DFT results

Crystal & Space group & Functional & Fröhlich electron–LO-phonon coupling constant α for the conduction band & Electron Fröhlich polaron binding energy E$_{pol}$ [meV] & Fröhlich polaron coupling constant α$_h$ of valence-band holes & Average LO phonon energy [meV] & High-frequency relative permittivity used in polaron modelling \\
\hline
cubic NaBi$_2$Sb$_3$O$_{11}$ & Pn$\bar{3}$, No. 201 & r2SCAN & 4.34 & 220.2 & 7.88 & 48 & 4.44 \\